| Crystal | Symmetry | Method | Result |
|---|---|---|---|
| Ba3(ClO4)2Cl4 | Imm2 | r2SCAN | cell volume 686.5 Å³; number of formula units Z 2; volume per atom 20.19 Å³ |
| C$_2$NO$_3$Y$_6$ | C2/m | r²SCAN+SOC | cell volume 357.8 Å³; number of atoms in the cell 24 |
| Ge$_2$Li$_3$Pt | I4$_1$/amd | r2SCAN | cell volume 337.2 Å³; number of formula units Z 4 |
| Pb$_5$S$_3$Se$_2$ | R$\bar{3}$m | r2SCAN | cell volume (hexagonal axes) 832.7 Å³; number of formula units Z 3 |